Computed values

| Formula | Space group | Theory | Interband ε2 averaged over 800–2500 nm |
|---|---|---|---|
| monoclinic PaRuIn | C2/m | r2SCAN | 32 |
| HfNiIr | Cmcm | r2SCAN | 29 |
| tetragonal MgCoRu2C | P4/mmm | r2SCAN | 38 |
| orthorhombic Ta2MoMn | Pmma | r2SCAN | 31 |
| orthorhombic Ti6WAl5 | Cmmm | r2SCAN | 39 |
| GdCoC | P42/mmc | r2SCAN | 19 |
| La3Mg4Si4 | Immm | r2SCAN | 21 |
| Pd3Cu2Au3 | Immm | r2SCAN | 37 |
| orthorhombic YCu2Al4 | Pnma | r2SCAN | 37 |
| Sc2ZrNi4Ge2Si2 | Immm | r2SCAN | 29 |
| LaTiGe | I4/mmm | r2SCAN | 21 |
| rhombohedral Ca2Au6Zn3 | R-3c | r2SCAN | 38 |
| monoclinic ordered PtTe1.5S0.5 | C2/m | r2SCAN+rVV10 | 13 |
| Pd7SnGe2 | I4/mmm | r2SCAN | 31 |
| orthorhombic Ti2NbSi6 | C222 | r2SCAN | 25 |
| Fe3Si | P63/mmc | r2SCAN | 33 |
| orthorhombic LaZn2GaGe | Imm2 | r2SCAN | 42 |
| Rh2AuBi2 | P4/mbm | r2SCAN | 51 |
| monoclinic SnNb5Se8 | C2/m | r2SCAN | 24 |
| orthorhombic Sn2SbTe4 | Cmmm | r2SCAN+rVV10 | 11 |
| orthorhombic Hf7Sb2As2 | Imm2 | r2SCAN | 30 |
| hexagonal Ba2Cu6P3 | P-62m | r2SCAN | 6.9 |
| tetragonal BaLaRuIn2 | P4/mmm | r2SCAN | 13 |
| orthorhombic Hf3V4P4 | Immm | r2SCAN | 43 |